Computed values

## rhombohedral SrPd4O8 (space group R-3m)
r2SCAN meta-GGA results
lowest ω_opt(Γ) (< 0 if imaginary): -250.5 cm-1

## trigonal ordered Hf0.5Zr0.5Se1.5Te0.5 (space group P3m1), -1% biaxial strain in the (0001) plane
rVV10 results
lowest ω_opt(Γ) (< 0 if imaginary): 23.19 cm-1

## tetragonal In2SbBi (space group I-42d)
DFT (PBEsol) results
lowest ω_opt(Γ) (< 0 if imaginary): 25.86 cm-1

## rhombohedral FrFeF6 (space group R-3m)
r2SCAN meta-GGA results
lowest ω_opt(Γ) (< 0 if imaginary): -36.64 cm-1

## ZrCo2P2 (space group P-3m1)
HSE06 hybrid DFT results
lowest ω_opt(Γ) (< 0 if imaginary): 182.4 cm-1

## tetragonal IrCuAl3 (space group I4mm)
DFT (PBEsol) results
lowest ω_opt(Γ) (< 0 if imaginary): 85.32 cm-1

## tetragonal O (space group P4_2/mnm)
r²SCAN+D3(BJ) results
remark: doubtful: two programs disagree under rVV10
lowest ω_opt(Γ) (< 0 if imaginary): -39.81 cm-1

## orthorhombic MgLuNO (space group Pmma)
r2SCAN meta-GGA results
lowest ω_opt(Γ) (< 0 if imaginary): 75.07 cm-1
average high-frequency dielectric constant: 4.562
n∞ (orientational average): 2.136